{"formula": "monoclinic Hg2Be3Se3Te2", "sg": "Cm, No. 8", "xc": "PBEsol", "unit cell volume [Å³]": 463.1, "number of atoms in the cell": 20, "volume per atom [Å³]": 23.16}